Simulation summary

r²SCAN predicts that HfPt11B3 [P-6m2] has a magnetic moment of 0.00 μB/formula unit.
r2SCAN+rVV10 gives LaGaTe2 [Pmc2_1] a magnetic moment of 0.00 μB/formula unit.
r²SCAN gives ZrTiFe2H2 [Amm2] (remark: doubtful; another spin order may be lower) a magnetic moment of 2.25 μB/formula unit.
r2SCAN+rVV10 predicts that YCuTi2S6 [R-3] has a magnetic moment of 0.00 μB/formula unit.
HSE predicts that TaNb2Cr2N5 [Imm2] (remark: another spin order may be lower) has a magnetic moment of 4.78 μB/formula unit.
GGA-PBEsol predicts that Ru3Co2Ni5 [R-3m] (remark: another spin order may be lower) has a magnetic moment of 1.72 μB/formula unit.
r2SCAN+U+rVV10 gives In2TiCl5 [Cm] a magnetic moment of 1.00 μB/formula unit.
r²SCAN gives Cs2PaUO6 [Fm-3m] a magnetic moment of 1.0 μB/formula unit.